Computed values

According to DFT-r2SCAN, the potassium interstitial (K(i)) in aluminum-nitrogen glass (50 at.% Al and 50 at.% N) (mean over sites) (remark: the same calculation in HSE06 failed its lab check in oxides; a learned potential made the glass) has a (+/0) CTL above the VBM of 2.29 eV.

At the DD-RSH-CAM level, a hydrogen-site vacancy (VH) in KGaH4 in #62 (site 8d at 0.08 0.02 0.82) (remark: further charges may be stable) shows a (+/0) CTL above the VBM of 5.27 eV, a (+/0) CTL below the CBM of 2.97 eV, a (0/−) CTL above the VBM of 5.65 eV and a (0/−) CTL below the CBM of 2.58 eV.